First-principles data

r²SCAN + SOC gives hole-type charge carriers in rutile germania [P42/mnm] a S at carrier concentration 1e+18 cm⁻³ and T = 300 K of 532 μV/K, a S at carrier concentration 1e+19 cm⁻³ and T = 300 K of 336 μV/K, a S at carrier concentration 1e+20 cm⁻³ and T = 300 K of 155 μV/K and a S at carrier concentration 1e+21 cm⁻³ and T = 300 K of 46 μV/K.

HSE06 + SOC predicts that hole-type charge carriers in Sr3Al3Ge2SbO14 [P321] (remark: The holes are so heavy that they may hop rather than move in bands, which the calculation assumes) has a S at carrier concentration 1e+18 cm⁻³ and T = 300 K of 748 μV/K, a S at carrier concentration 1e+19 cm⁻³ and T = 300 K of 550 μV/K, a S at carrier concentration 1e+20 cm⁻³ and T = 300 K of 354 μV/K and a S at carrier concentration 1e+21 cm⁻³ and T = 300 K of 166 μV/K.

HSE06 + SOC gives electrons in Y4Al2O9 [P21/c] a S at carrier concentration 1e+18 cm⁻³ and T = 300 K of -398 μV/K, a S at carrier concentration 1e+19 cm⁻³ and T = 300 K of -208 μV/K and a S at carrier concentration 1e+20 cm⁻³ and T = 300 K of -66 μV/K.

r²SCAN + SOC predicts that hole-type charge carriers in CaSn5Se6 [C2/m] (remark: The undoped crystal's own electrons and holes change the coefficient by 10 μV/K or more up to 10¹⁹ per cm³ at 600 K and up to 10¹⁹ at 900 K, and the second set's often at heavier doping and lower temperature too. Those values hang on the gap, and on giving electrons and holes the same relaxation time. r2SCAN usually makes a gap too narrow. HSE06 gives these bands a gap of 0.35 eV) has a S at carrier concentration 1e+18 cm⁻³ and T = 300 K of 300 μV/K, a S at carrier concentration 1e+19 cm⁻³ and T = 300 K of 170 μV/K, a S at carrier concentration 1e+20 cm⁻³ and T = 300 K of 89 μV/K and a S at carrier concentration 1e+21 cm⁻³ and T = 300 K of 33 μV/K.

HSE06 + SOC predicts that electrons in the conduction band of SrZnBi2 [I4/mmm] has a S at carrier concentration 1e+18 cm⁻³ and T = 300 K of -6 μV/K, a S at carrier concentration 1e+19 cm⁻³ and T = 300 K of -10 μV/K, a S at carrier concentration 1e+20 cm⁻³ and T = 300 K of -43 μV/K and a S at carrier concentration 1e+21 cm⁻³ and T = 300 K of -54 μV/K.

HSE06 + SOC gives hole-type charge carriers in CaTiS3 (calcium titanium sulfide) [Pnma] a S at carrier concentration 1e+18 cm⁻³ and T = 300 K of 377 μV/K, a S at carrier concentration 1e+19 cm⁻³ and T = 300 K of 199 μV/K, a S at carrier concentration 1e+20 cm⁻³ and T = 300 K of 87 μV/K and a S at carrier concentration 1e+21 cm⁻³ and T = 300 K of 42 μV/K.

r²SCAN + SOC predicts that electrons in the conduction band of Ba(SCN)2 (barium thiocyanate) [C2/c] has a S at carrier concentration 1e+18 cm⁻³ and T = 300 K of -700 μV/K, a S at carrier concentration 1e+19 cm⁻³ and T = 300 K of -502 μV/K, a S at carrier concentration 1e+20 cm⁻³ and T = 300 K of -308 μV/K and a S at carrier concentration 1e+21 cm⁻³ and T = 300 K of -126 μV/K.

r²SCAN + SOC predicts that holes in As2TeSe2 [R3m] (remark: The undoped crystal's own electrons and holes change the coefficient by 10 μV/K or more up to 10¹⁸ per cm³ at 600 K and up to 10¹⁹ at 900 K, and the second set's often at heavier doping and lower temperature too. Those values, of which some even have their sign reversed, hang on the gap, and on giving electrons and holes the same relaxation time. r2SCAN usually makes a gap too narrow. HSE06 gives these bands a gap of 0.69 eV) has a S at carrier concentration 1e+18 cm⁻³ and T = 300 K of 554 μV/K, a S at carrier concentration 1e+19 cm⁻³ and T = 300 K of 358 μV/K, a S at carrier concentration 1e+20 cm⁻³ and T = 300 K of 179 μV/K and a S at carrier concentration 1e+21 cm⁻³ and T = 300 K of 59 μV/K.